First-principles data

formula	symmetry	functional	result
rhombohedral TaUC2	R-3m	r2SCAN	cell volume (hexagonal axes, 12 atoms) 155.3 Å³
B1 NaF	-	PBEsol+D3	cell volume (8 atoms) 97.15 Å³
tetragonal GeIn2Te4	I-4m2	PBEsol	cell volume 410.2 Å³; number of formula units Z 2
wurtzite SiC	-	PET-MAD-S 1.6 (machine-learned potential)	cell volume 41.49 Å³; number of atoms in the cell 4
rhombohedral Zn2Hg2CdSe5	R3m	r2SCAN	cell volume (hexagonal axes, 30 atoms) 796.5 Å³
tetragonal GaZn4Ca5	P4/mmm	PET-OMat-S (machine-learned potential)	cell volume (10 atoms) 250.1 Å³
tetragonal PdLu2BaO5	P4/mbm	SevenNet-0 (machine-learned potential)	cell volume 244.6 Å³; number of formula units Z 2; volume per atom 13.59 Å³
ScTaMoIr	F-43m	PBEsol	cell volume (16 atoms) 258.1 Å³
orthorhombic AlSm3O6	Cmc21	r2SCAN	cell volume 560.8 Å³; number of atoms in the cell 40
B2 MgAg	Pm-3m	LDA	cell volume (Z = 1) 33.85 Å³
cubic WTaK2O6	Fm-3m	r2SCAN+U	cell volume (Z = 4) 497.2 Å³
cubic Co2Ir	Fd-3m	MACE-MPA-0 (machine-learned potential)	cell volume (Z = 8) 292.1 Å³
bilayer nickelate Ni2La3O6	-	r2SCAN	cell volume (22 atoms) 302.0 Å³
rhombohedral Pd7Rb2As4	R-3m	r2SCAN	cell volume (hexagonal axes) 829.1 Å³; number of formula units Z 3
rhombohedral InKSe2	R-3m	r2SCAN	cell volume (hexagonal axes) 328.2 Å³; number of atoms in the cell 12
orthorhombic AlGa2PAs2	Imm2	r2SCAN	cell volume 263.3 Å³; number of atoms in the cell 12